First-principles data

2H-MoSe2 (space group P63/mmc) was studied in DFT-r2SCAN, where its formation energy per atom equals -0.75 eV/atom. In the lab, MoSe2 (P63/mmc) shows a formation enthalpy of -0.8098 eV/atom (298 K, fluorine combustion calorimetry). Al2AmCl8 (space group P2/c) was studied in r2SCAN+rVV10, where its conduction-band effective mass equals 0.58 m₀. Tl2AgUS4 (space group P2/m) was studied in r2SCAN+rVV10, where its local magnetic moment on U equals 1.20 μB. Within r2SCAN+rVV10, NaHgNpCl6 (space group P312) is found to have an ab-plane hole mass of 10 m₀ and an effective mass of holes in the c direction of 9.3 m₀. Within DFT-r2SCAN, Co2NiPt9 (space group P4/mmm) is found to have an EFG tensor eigenvalue V_zz for Co of -0.87 ×10²¹ V/m², a cobalt electric field gradient (EFG) asymmetry parameter of 0.00, an unsigned quadrupole coupling constant (QCC) of Co of 8.84 MHz, a highest pure quadrupole resonance frequency of cobalt of 1.89 MHz, an EFG tensor eigenvalue V_zz for Ni of -5.82 ×10²¹ V/m² and a nickel electric field gradient (EFG) asymmetry parameter of 0.00. LiKSO4 (space group I-4) was studied in PBEsol+D3 (remark: without LO-TO splitting), where its top zone-centre optical mode equals 1088 1/cm. Within rVV10, a 2D slab of Ge4SSe3 (space group P21/m) (2 layers) is found to have a ⟨d_NN⟩ of 2.552 angstrom, a vertical height h between the lowest and highest atoms of 8.206 angstrom and an average interlayer spacing of 5.537 angstrom. 3R-MoSSe (space group R3m) (-1.5% biaxial strain in the (0001) plane) was studied in GFN1-xTB (tight binding) (remark: doubtful: it relaxed to a cell whose proportions differ from the given one's by over 8%), where its energy relative to the unstrained structure equals 4.592 meV per atom and its average of the two in-plane principal stresses (tension taken as positive) equals -2.645 GPa.